Computed values

Formula, Symmetry, Theory, Change in DFT band gap on transformation to the ZrBeSi-type structure [eV], Change in volume ΔV/V_0 upon adopting the ZrBeSi prototype structure [%]
half-Heusler CoTiSb, F4̄3m, the relaxation of a second structure type (r²SCAN), -1.2, -5.9